First-principles data

- BaSrZn (space group P4/nmm): r2SCAN ρel-ph (T = 300 K, lowest-resistivity direction) 36.32 μΩ·cm
- La4CuO7 (space group C2/m): r2SCAN one-dimensional rms displacement of La atoms at 298 K 0.071 Å, one-dimensional rms displacement of Cu atoms at 298 K 0.073 Å, one-dimensional rms displacement of O atoms at 298 K 0.092 Å
- AcMg2NbN4 (space group Pmn21): r2SCAN NN Nb–N separation 1.94 Å, NN Mg–N separation 2.08 Å, NN Ac–N separation 2.47 Å
- Rb2CdZn2GeTe6 (space group C2/c): r2SCAN ΔHf -0.66 eV atom⁻¹
- Sr2PdCuN (space group P4/mmm): r2SCAN interband imaginary permittivity ε″ at 0.5 eV 15, interband imaginary permittivity ε″ at 0.75 eV 11, interband imaginary permittivity ε″ at 1 eV 10, interband imaginary permittivity ε″ at 1.25 eV 12, interband imaginary permittivity ε″ at 1.5 eV 12, interband imaginary permittivity ε″ at 2 eV 14
- Ni4AgZn5 (space group P4/mmm): r2SCAN modulus of rigidity (G) 54.1 GPa, modulus of elasticity 145 GPa, Poisson coefficient 0.34, density 8.99 g/cm3, bulk modulus of elasticity 149 GPa, universal anisotropy 2.3
- ordered Ba0.5Sr0.5Sb (space group P-62m): r²SCAN+rVV10 Pugh's ductility index (B/G) 1.89, vl 3.44 km/s, shear-wave speed cs 1.92 km/s, vm 2.13 km/s, characteristic Debye temperature Θ 186 K, κ_min 0.35 W/mK
- Fe2VAl (space group Fm-3m): r2SCAN bulk modulus B0 239 GPa
- W4GaGe (space group P4/mmm): MACE-MPA-0 (machine-learned potential) wavenumber of the lowest-lying optical phonon at the Brillouin zone centre (negative if imaginary) 74.60 1/cm
- ordered In1.5Ga0.5O3(21-31) slab (space group R-3): r2SCAN E_surf 1.26 J/m^2
- NaLiAg2Cl4 (space group Pmn21): r²SCAN+rVV10 conduction-band density-of-states effective mass 0.32 m₀, effective density of states at the conduction band edge at 300 K 4.6e+18 per cm³, energy separation between the two lowest conduction bands 0.93 eV, valence-band hole effective mass 0.80 m₀, hole density-of-states effective mass 1.9 m₀, VB effective density of states at 300 K 6.6e+19 per cm³
- SrAl2O(BO3)2 (space group R32): HSE06 ε_inf 2.31, real part of the refractive index 1.52, linear birefringence 0.068, R (below Eg) 0.043, electronic contribution to the polarizability 12.2 Å³ per formula unit